PBEsol gives SnCdBeO$_4$ (space group P$\bar{4}$2$_1$m) an average volume per atom of 12.6 Å^3/atom.

r2SCAN gives T2-phase Ta$_5$GeB$_2$ an average volume per atom of 14.2 Å^3/atom.

r2SCAN+SOC predicts that Ga$_2$Mg$_4$BaSi (space group P4/mmm) has an average volume per atom of 23.9 Å^3/atom.

r2SCAN predicts that Ni$_2$Cu$_4$SiGeO$_{10}$ (space group Cm) has an average volume per atom of 11.5 Å^3/atom.